Simulation summary

Crystal; Space group; Theory; Result
Cu2MoO5; C2/m; HSE06; "volume of the unit cell (32 atoms) 441.0 Å³; volume per atom 13.78 Å³"
CdZnPbGeAs4; I-4; SG4; "unit cell volume (16 atoms) 411.0 Å³; volume per atom 25.69 Å³"
WMoS2Te2; Cm; LDA; conventional cell volume (12 atoms) 252.1 Å³
Co; Pm-3n; MEAM (force field); unit cell volume (8 atoms) 89.50 Å³
YVI5; C2/m; r²SCAN+U+rVV10; "cell volume 1032 Å³; number of atoms in the cell 28; volume per atom 36.85 Å³"
LiNO2; Imm2; HSE06; unit cell volume (Z = 2) 82.96 Å³
RbAgCl2; P-3m1; PBE; "cell volume V 113.7 Å³; number of formula units Z 1"
RbTi3O5N; Immm; r²SCAN+rVV10; "conventional cell volume 545.6 Å³; number of atoms in the cell 40"
Co2CuGa4; R-3m; r2SCAN; volume of the unit cell (hexagonal axes, 21 atoms) 275.1 Å³
AgCd2AlO4; P2/m; PBEsol; "volume of the conventional unit cell 95.08 Å³; number of formula units Z 1"
chalcopyrite CuGaTe2; -; r²SCAN+rVV10; "unit cell volume (16 atoms) 430.6 Å³; volume per atom 26.91 Å³"
NbVSe5; C2; PBEsol; "cell volume V 590.0 Å³; number of formula units Z 4"